## Ag2IrI6 (R-3)
r2SCAN+rVV10 results
remark: the magnetic order is undecided
net moment: 0.04 μB/atom

## Ba4P2Te (I-42d)
r2SCAN+rVV10 results
net moment: 0.00 μB/atom

## Li2PbF4 (I-42m)
DFT-r2SCAN results
net moment: 0.00 μB/atom

## EuYb2P2 (P-3m1)
DFT-r2SCAN results
net moment: 1.40 μB/atom

## CsRhPd2Sb2 (P-3m1)
DFT-PBEsol results
net moment: 0.00 μB/atom

## K3Sn3BiAs2 (Cmc21)
DFT-r2SCAN results
net moment: 0.00 μB/atom

## ThRhAs (P63mc)
DFT-r2SCAN results
net moment: 0.00 μB/atom

## Nb2Se (P4/nmm)
r2SCAN+rVV10 results
net moment: 0.00 μB/atom

## LiCaGaF6 (P-31c)
DFT-r2SCAN results
net moment: 0.00 μB/atom

## SrY4As4 (I4/mmm)
DFT-r2SCAN results
net moment: 0.06 μB/atom

## InGaS3 (Cmc21)
r2SCAN+rVV10 results
net moment: 0.00 μB/atom

## PbFeF5 (C2/c)
r2SCAN+U results
net moment: 0.00 μB/atom